First-principles data

Calculations on Mg₂HfPt [F4̄3m] with r²SCAN yield an average Bader volume of Mg of 6.0 Å³, an average Bader volume of Hf of 17.5 Å³ and an average Bader volume of Pt of 41.2 Å³.

Calculations on the Va_{Si}-P_{Si} complex in hafnium silicate [I4₁/amd] with HSE06 (remark: P_Si–v_Si(-5) has rearranged away from the named sites; P_Si–v_Si(-5) may not be converged; P_Si–v_Si can rearrange into a lower defect; v_Si(-4) may not be converged; v_Si can rearrange into a lower defect) yield a binding energy Eb for P_{Si}′ + Va_{Si}′′′′ -> (P_{Si}-Va_{Si})′′′′′ (positive if bound) of -0.69 eV.

With HSE06 + spin-orbit coupling, we obtain for the AlGaN (Al fraction 0.5)–AlGaN (Al fraction 0.0625) heterointerface on GaN(101̄0) a conduction band lineup (Al₀.₀₆₂₅Ga₀.₉₃₇₅N measured from Al₀.₅Ga₀.₅N) of -0.440 eV, a theoretical band gap of Al₀.₅Ga₀.₅N of 3.979 eV and a theoretical band gap of Al₀.₀₆₂₅Ga₀.₉₃₇₅N of 3.323 eV.

With HSE06, we obtain for interstitial F diffusion in zinc sulfide [F4̄3m] (zinc-blende, -1 charge state) a three-dimensional migration energy of 1.31 eV.

Calculations on Rb2BaSrSb2 [P-4m2] with PBEsol yield an electron effective mass m* of 0.21 mₑ.

Calculations on Ga₄AlAsN₆ [R3] with PET-OMat-S+D3(BJ) (machine-learned potential) (remark: without LO-TO splitting) yield an ω_max(Γ) of 735 1/cm.

With r2SCAN+rVV10, we obtain for the Ba₂YInTe₅(100) surface [Cmc2₁] (terminated by a half layer of Ba₂YInTe₅, with Ba₂YInTe₅ beneath, from the bulk band edges) a valence band maximum below the vacuum level of 4.78 eV.

Calculations on BaCaCdBr₆ [P3̄1c] with r2SCAN+rVV10 yield an absolute value of the nuclear quadrupole coupling constant of bromine of 92.2 MHz and a highest ν_NQR(Br) of 52.3 MHz.

With HSE06, we obtain for K₂Ca₂WO₆ [C2/m] a theoretical band gap of 4.94 eV.

Calculations on Sc4HfZr3N8 [R-3m] with r²SCAN yield a ρ × λ (worst axis) of 11.8 ×10⁻¹⁶ Ω m².

Calculations on Hf₆Rh₇Ga₁₆ [Fm3̄m] with r²SCAN yield a D(EF) of 0.47 per eV per atom.

With r²SCAN, we obtain for WCrIr₂ [I4/mmm] an absorption cross section per unit volume of a small sphere in water from 400 to 700 nm of 7.6 μm²/μm³ and an absorption cross section per unit volume of a small sphere in water from 700 to 1350 nm of 3.8 μm²/μm³.

Calculations on the Ru 3d core level of AuRu₂O₃F₆ [Cm] (reference: ruthenium, in space group 194) with r²SCAN yield an initial-state shift of 1.99 eV.

Calculations on Nb(110) on ZrO2(110) (polar orthorhombic hafnia structure) with r2SCAN+rVV10 with HSE06 band edges yield a Schottky barrier Φn of 1.48 eV.

With r²SCAN, we obtain for FeRuIrGe [F4̄3m] a N(EF) including spin-orbit coupling of 0.55 per eV per atom.

Calculations on La3Mg3Ir2Pt [P-62m] with r²SCAN yield an intraband plasma frequency of 2.56 eV, a root mean square (RMS) electron velocity on the Fermi surface of 3.51 ×10⁵ m/s, a λ × ρ0 of 28.9 ×10⁻¹⁶ Ω m², a minimum plasma frequency of 2.13 eV, a maximum plasma frequency of 3.24 eV and a product of resistivity and electron mean free path along the most favourable axis of 17.2 ×10⁻¹⁶ Ω m².

With r2SCAN + spin-orbit coupling, we obtain for wurtzite copper(I) iodide an intrinsic Seebeck coefficient along the a axis at 900 K of -594 uV/K and an undoped thermopower at 900 K with ∇T along c of -663 uV/K.

With r²SCAN, we obtain for Hf₄AuGaN₂ [P6̄m2] a ρ × λ (worst axis) of 45.6 ×10⁻¹⁶ Ω m².

With r2SCAN+U, we obtain for NiSbBO₅ [C2/c] a Weiss temperature of -7.1 K.

Calculations on the Nb₄V₂Mo₃(101̄0) surface [P3̄m1] (3.9 Å film) with HISS yield a theoretical band gap of 0.00 eV.

Calculations on Mn4AsPo2 [I4/mmm] with r²SCAN yield a net magnetization of 0.00 μ_B/atom.

With PBEsol, we obtain for Ca₂TeF₂ [I4/mmm] an enthalpy of formation of -3.01 eV atom⁻¹.

With r²SCAN, we obtain for LiBaB₉O₁₅ [R3c] (remark: signs depend on the cell's orientation) a SHG coefficient d31 of 0.04 pm/V, a SHG coefficient d33 of 0.01 pm/V and a SHG coefficient d22 of -0.01 pm/V.

Calculations on Nb5AlP2 [I4/mcm] with r²SCAN yield a plasma frequency ωp of 4.0 eV, an RMS Fermi speed of 0.46 ×10⁶ m/s, a density of states at the Fermi level for both spins of 0.47 per eV per atom, an EPC constant λ of 0.50, a transport e-ph coupling strength (λtr) of 0.49 and an energy below which phonons contribute 50% of the transport coupling constant λtr of 22 meV.

With r2SCAN+rVV10, we obtain for Y2TeSe2 [Immm] a shear modulus μ of 24.2 GPa, an E of 61.2 GPa, a Poisson's ratio of 0.27, a calculated density of 4.86 g/cm^3, a bulk modulus B of 40.9 GPa and a universal anisotropy index (5G_V/GR + KV/KR − 6) of 1.6.

Calculations on negative charge carriers (e⁻) in MgCdTe₂ [R3m] with HSE06 + spin-orbit coupling yield a peak thermoelectric power factor per relaxation time at 300 K of 1.5 ×10¹⁰ W/(m K² s), a peak thermoelectric power factor per relaxation time at 600 K of 4.1 ×10¹⁰ W/(m K² s) and a peak thermoelectric power factor per relaxation time at 900 K of 7.4 ×10¹⁰ W/(m K² s).

With r2SCAN+rVV10, we obtain for AgHg₂InTe₄ [I4̄2m] a shear modulus μ of 13 GPa and an E of 36 GPa.

With r²SCAN, we obtain for Y4Ag2GaAl [R-3m] a Re(ε) at 633 nm of -1.2 and an imaginary part of the dielectric function at 633 nm of 16.

Calculations on NiAu₂CuSn₂ [Immm] (+1.5% uniaxial strain along [001]) with PBEsol (remark: without LO-TO splitting) yield an ω_max(Γ) of 190 1/cm.

Calculations on MgMo4Ir5 [P4/mmm] with r²SCAN yield a shear modulus μ of 158 GPa, an E of 398 GPa, a Poisson's ratio of 0.26, a calculated density of 15.4 g/cm^3, a bulk modulus B of 271 GPa and a universal anisotropy index (5G_V/GR + KV/KR − 6) of 0.57.

With r²SCAN, we obtain for Mg2TaN3 [Cmc21] (at 600 K) a frequency at which the normalised accumulated lattice thermal conductivity for 100 nm crystallites reaches 50% of 93 1/cm and a frequency at which the normalised accumulated lattice thermal conductivity for 100 nm crystallites reaches 90% of 285 1/cm.

Calculations on Rh₆SnPb [C2/m] (C2/m order) with PET-OMAD-S (machine-learned potential) yield a transverse sound velocity vt of the polycrystalline aggregate of 2.599 km s⁻¹ and a Debye temperature derived from elastic moduli of 350.7 K.